Y₂Ni₂Ag [Cmmm, orthorhombic] was studied in r2SCAN, where its conventional cell volume (Z = 2) equals 194.9 Å³. Within PET-OMat-S (machine-learned potential), La3YSc4O12 [Im-3m] is found to have a cell volume (Z = 2) of 536.1 Å³. Ti3NiSi4 [Pm] was studied in MACE-MPA-0 (machine-learned potential), where its unit-cell volume equals 112.0 Å³ and its number of formula units Z equals 1. LaNiZn [P6̄2m, hexagonal] was studied in PET-OMat-S (machine-learned potential), where its volume of the conventional unit cell (9 atoms) equals 179.9 Å³. InSbSe₃ [Cmc2₁, orthorhombic] was studied in r²SCAN+D3(BJ), where its volume of the unit cell equals 533.4 Å³ and its number of atoms in the cell equals 20. Within PBEsol, Ta₃NbPd₈ [C2/m, monoclinic] is found to have a cell volume of 366.3 Å³, a number of formula units Z of 2 and a volume per atom of 15.26 Å³. SbNiO3 [R-3c] was studied in MACE-MPA-0 (machine-learned potential) (remark: doubtful: it relaxed to a cell whose proportions differ from the given one's by over 8%), where its unit cell volume (hexagonal axes, 30 atoms) equals 362.0 Å³. Cs2BaHgF6 [Fm-3m] was studied in r2SCAN, where its cell volume V (40 atoms) equals 892.0 Å³. CrClF₂ [I4₁/amd, tetragonal] was studied in r²SCAN+U, where its unit cell volume equals 604.8 Å³ and its number of atoms in the cell equals 32. Within r2SCAN, Ta₃C₂S₂ [R3̄m, rhombohedral] is found to have a unit cell volume (hexagonal axes) of 315.4 Å³ and a number of formula units Z of 3. Au₂GeSe₃ [Cmc2₁, orthorhombic] was studied in PET-MAD-S 1.6 (machine-learned potential) (remark: doubtful: it relaxed to a cell whose proportions differ from the given one's by over 8%), where its unit cell volume (Z = 4) equals 653.9 Å³. Within PBEsol, MnNiFe₆Co₆ [Amm2, orthorhombic] is found to have a volume of the unit cell (28 atoms) of 307.7 Å³ and a volume per atom of 10.99 Å³. Within r²SCAN+rVV10, WSe₃ [P3, trigonal] is found to have a unit cell volume of 1089 Å³, a number of formula units Z of 12 and a volume per atom of 22.68 Å³. Within MACE-MPA-0 (machine-learned potential), Au₂InGaS₄ [I4̄, tetragonal] is found to have a conventional cell volume (16 atoms) of 371.8 Å³. Fr₃NaLi₂(BO₃)₂ [P1̄, triclinic] was studied in r2SCAN, where its unit cell volume equals 495.0 Å³ and its number of atoms in the cell equals 28. Ti5Nb [Amm2] was studied in SevenNet-0 (machine-learned potential) (remark: doubtful), where its conventional cell volume equals 207.6 Å³ and its number of formula units Z equals 2.